First-principles data

Zr$_{2}$Co$_{2}$Pt [P4/mbm, tetragonal] by r²SCAN → log moment slope with log volume 2.71, hydrostatic bulk modulus 160 GPa
Hf3C2O [C2/m], (100) surface, 4.9 Å film by r²SCAN → work function 2.90 eV